We ran DFT-r2SCAN on AlAu$_{4}$ (I4/m, no. 87) and found that its ρ × λ (worst axis) is 11.8 ×10⁻¹⁶ Ω m².
We ran DFT-r2SCAN on Gd3Mg3HgGa2 (P-62m) and found that its ρ × λ (worst axis) is 114 ×10⁻¹⁶ Ω m².
When Ba2Al7Sn (P-4m2) is calculated with DFT-r2SCAN, the ρ × λ (worst axis) is 109 ×10⁻¹⁶ Ω m².
When Ga$_{3}$Au$_{4}$AgBa$_{2}$ (P-4m2, no. 115) is calculated with DFT-r2SCAN, the ρ × λ (worst axis) is 27.7 ×10⁻¹⁶ Ω m².
When FePt3Cu (C2/c) is calculated with DFT-r2SCAN, the ρ × λ (worst axis) is 20.1 ×10⁻¹⁶ Ω m² and the transport spin polarization P$_{t}$ is 53 %.
When Pt$_{2}$ScY (P2$_{1}$/m, no. 11) is calculated with DFT-r2SCAN, the ρ × λ (worst axis) is 18.2 ×10⁻¹⁶ Ω m².